DFT results

We ran r2SCAN on cubic titanium technetium rhodium germanide (TiTcRhGe) [F4̄3m] and found that its ΔE_hull is 0.0 meV per atom, its cohesive energy is 5.79 eV atom⁻¹ and its crystal density is 9.51 g/cm³. When a Sm-on-Rb antisite (SmRb) in beta-RbSmMo₂O₈ is calculated with r2SCAN with HSE06 band edges (remark: further charges may be stable; 4f levels left out), the (2+/1+) defect level above the top of the valence band is 4.23 eV, the (2+/1+) defect level below the bottom of the conduction band is 0.88 eV, the (1+/1−) defect level above the top of the valence band is 4.43 eV, the (1+/1−) defect level below the bottom of the conduction band is 0.68 eV, the (1−/2−) defect level above the top of the valence band is 4.54 eV and the (1−/2−) defect level below the bottom of the conduction band is 0.57 eV.